Simulation summary

| Compound | Space group | System | Method | Remark | Result |
|---|---|---|---|---|---|
| RbIn5S8 | C2/m | S on In's site, site 4i at 0.21 0 0.84, in the growth that favours it most | r²SCAN with HSE06 band edges | further charges may be stable | formation energy with Fermi level at valence band top (charge +1) -0.01 eV; formation energy with Fermi level at valence band top (charge 0) 1.50 eV; formation energy with Fermi level at valence band top (charge -1) 2.91 eV |
| delafossite CuInO2 | R-3m | interstitial H, in the growth that favours it most | r²SCAN with HSE06 band edges | further charges may be stable | formation energy with Fermi level at valence band top (charge +1) 0.52 eV; formation energy with Fermi level at valence band top (charge -1) 4.15 eV |
| calcium magnesium nitride | P-3m1, #164 | Co substitutional on Mg, growth conditions giving the lowest defect formation energy | r²SCAN with HSE06 band edges | - | formation energy with Fermi level at valence band top (charge +2) -0.54 eV; formation energy with Fermi level at valence band top (charge 0) 1.05 eV; formation energy with Fermi level at valence band top (charge -1) 3.56 eV; formation energy with Fermi level at valence band top (charge -2) 7.20 eV |
| KAgO | I4/mmm, #139 | Ag on the K site, growth conditions giving the lowest defect formation energy | r²SCAN with HSE06 band edges | - | formation energy with Fermi level at valence band top (charge 0) 0.98 eV; formation energy with Fermi level at valence band top (charge -1) 4.05 eV; formation energy with Fermi level at valence band top (charge -2) 7.06 eV |
| NdBi2O4I | P4/mmm, #123 | Mg substitutional on Nd, growth conditions giving the lowest defect formation energy | r²SCAN with HSE06 band edges | further charges may be stable | formation energy with Fermi level at valence band top (charge +1) 2.40 eV; formation energy with Fermi level at valence band top (charge -1) 2.89 eV |
| SrZr(PO4)2 | P-1, #2 | Zr on the Sr site, growth conditions giving the lowest defect formation energy | r²SCAN with HSE06 band edges | further charges may be stable | formation energy with Fermi level at valence band top (charge +2) -4.90 eV; formation energy with Fermi level at valence band top (charge +1) -0.72 eV; formation energy with Fermi level at valence band top (charge 0) 4.64 eV |
| tetragonal strontium stannate | I4/mcm, #140 | Sn vacancy, growth conditions giving the lowest defect formation energy | r²SCAN with HSE06 band edges | - | formation energy with Fermi level at valence band top (charge +3) 2.70 eV; formation energy with Fermi level at valence band top (charge +1) 5.21 eV; formation energy with Fermi level at valence band top (charge 0) 6.48 eV; formation energy with Fermi level at valence band top (charge -1) 8.26 eV; formation energy with Fermi level at valence band top (charge -3) 11.89 eV |
| Hg(NO3)(OH) | P21/c | Li on Hg's site, in equilibrium with the phases into which the crystal would decompose | r²SCAN+rVV10 with HSE06 band edges | - | formation energy with Fermi level at valence band top (charge +1) 1.19 eV; formation energy with Fermi level at valence band top (charge 0) 1.34 eV; formation energy with Fermi level at valence band top (charge -1) 2.79 eV |
| monoclinic zinc tungstate | - | O self-interstitial, growth conditions giving the lowest defect formation energy | r²SCAN with HSE06 band edges | further charges may be stable | formation energy with Fermi level at valence band top (charge +1) 1.84 eV; formation energy with Fermi level at valence band top (charge 0) 3.23 eV; formation energy with Fermi level at valence band top (charge -1) 6.67 eV; formation energy with Fermi level at valence band top (charge -2) 9.62 eV |
| Ba2OTe | P4/nmm, #129 | F substitutional on Te, growth conditions giving the lowest defect formation energy | r²SCAN+rVV10 with HSE06 band edges | - | formation energy with Fermi level at valence band top (charge +1) -1.42 eV; formation energy with Fermi level at valence band top (charge 0) 0.93 eV; formation energy with Fermi level at valence band top (charge -1) 3.84 eV |
| bismuth copper oxyselenide | P4/nmm, #129 | O on the Se site, growth conditions giving the lowest defect formation energy | r²SCAN with HSE06 band edges | - | formation energy with Fermi level at valence band top (charge 0) 0.99 eV; formation energy with Fermi level at valence band top (charge -1) 2.41 eV; formation energy with Fermi level at valence band top (charge -2) 3.39 eV |
| Na2PdO2 | Immm, #71 | Na self-interstitial, growth conditions giving the lowest defect formation energy | r²SCAN with HSE06 band edges | further charges may be stable | formation energy with Fermi level at valence band top (charge +1) 0.66 eV; formation energy with Fermi level at valence band top (charge 0) 2.80 eV |
| Lu2Ge2O7 | P-1 | Zr on Lu's site, site 2i at 0.24 0.84 0.84, in the growth that favours it most | r²SCAN with HSE06 band edges | further charges may be stable | formation energy with Fermi level at valence band top (charge +1) -2.72 eV |
| Ag2CdSiTe4 | I-42m | Ag vacancy, in the growth that favours it most | r²SCAN+rVV10 with HSE06 band edges | - | formation energy with Fermi level at valence band top (charge 0) 0.44 eV; formation energy with Fermi level at valence band top (charge -1) 0.48 eV |
| La2ScAlO6 | P21/c, #14 | Zr substitutional on La, growth conditions giving the lowest defect formation energy | r²SCAN with HSE06 band edges | - | formation energy with Fermi level at valence band top (charge +1) -2.46 eV; formation energy with Fermi level at valence band top (charge 0) 2.51 eV; formation energy with Fermi level at valence band top (charge -1) 7.62 eV; formation energy with Fermi level at valence band top (charge -2) 13.26 eV; formation energy with Fermi level at valence band top (charge -3) 19.05 eV |
| AGGS | I-4, #82 | Ag on the Ga site, growth conditions giving the lowest defect formation energy | r²SCAN with HSE06 band edges | - | formation energy with Fermi level at valence band top (charge +1) 1.42 eV; formation energy with Fermi level at valence band top (charge -1) 2.63 eV; formation energy with Fermi level at valence band top (charge -2) 4.24 eV; formation energy with Fermi level at valence band top (charge -3) 7.50 eV; formation energy with Fermi level at valence band top (charge -4) 10.50 eV |